Q: What does r2SCAN meta-GGA give for the V-Pd compound VPd₂ in Pnma?
A: The bulk modulus is 173 GPa.

Task: estimate the r²SCAN+U+rVV10 result for CoMn₅O₁₂ (cobalt manganese oxide) in C2/m.
Answer: bulk modulus 79 GPa